SrBi2O3(TeO3) [R3]
functional: r²SCAN
vibrational entropy (50 K): 41 J/(mol K)
vibrational entropy (100 K): 105 J/(mol K)
vibrational entropy (200 K): 212 J/(mol K)
vibrational entropy (298 K): 292 J/(mol K)
vibrational entropy (600 K): 451 J/(mol K)
vibrational entropy (1000 K): 574 J/(mol K)

orthorhombic manganese hafnium oxide MnHf2O5 [Cmcm]
functional: PET-OMat, harmonic, on a structure that the potential relaxed and DFT didn't
ratio of the lowest phonon gap's upper edge to its lower (1 if there is no gap) by a learned potential: 1
zero-point energy by a learned potential: 61.1 meV per atom
vibrational entropy at 298 K by a learned potential: 172.0 J/(mol K)

tetragonal Zr2MnGa intermetallic [P4/mmm]
functional: r²SCAN
energy above hull: 142 meV/atom
cohesive energy: 4.67 eV/atom
states at Fermi level: 0.55 per eV per atom
unenhanced Sommerfeld coefficient: 5.16 mJ/(mol K²)
density: 6.74 g/cm³

hexagonal Ba5Ga2Al3Pb intermetallic [P-6m2]
functional: r²SCAN
energy above hull: 0.0 meV/atom
cohesive energy: 3.21 eV/atom
states at Fermi level: 0.24 per eV per atom
unenhanced Sommerfeld coefficient: 6.4 mJ/(mol K²)
density: 5.29 g/cm³
formation energy with spin-orbit coupling: -0.539 eV/atom

Mg3TiNi8Ge4 [Pm-3m]
functional: r²SCAN, quasi-harmonic to first order, at constant pressure, with the electrons' part, if any
heat capacity at constant pressure at 300 K by r2SCAN: 394 J/(mol K)

Ag6NpCl12 [R-3]
functional: r²SCAN+U
energy above hull: 22 meV/atom
states at Fermi level: 0.26 per eV per atom
unenhanced Sommerfeld coefficient: 11.8 mJ/(mol K²)
density: 4.54 g/cm³
states at Fermi level with spin-orbit coupling: 0.26 per eV per atom

tetragonal silver scandium telluride AgScTe2 [P-421m]
functional: r²SCAN+rVV10
vibrational entropy (50 K): 31.2 J/(mol K)
vibrational entropy (100 K): 75.6 J/(mol K)
vibrational entropy (200 K): 136.0 J/(mol K)
vibrational entropy (298 K): 174.0 J/(mol K)
vibrational entropy (600 K): 242.8 J/(mol K)
vibrational entropy (1000 K): 293.6 J/(mol K)

tetragonal calcium germanide CaGe3 [I4/mmm]
functional: r²SCAN
isochoric heat capacity (50 K): 39.6 J/(mol K)
isochoric heat capacity (100 K): 74.4 J/(mol K)
isochoric heat capacity (200 K): 92.0 J/(mol K)
isochoric heat capacity (298 K): 96.0 J/(mol K)
isochoric heat capacity (600 K): 98.8 J/(mol K)
isochoric heat capacity (1000 K): 99.6 J/(mol K)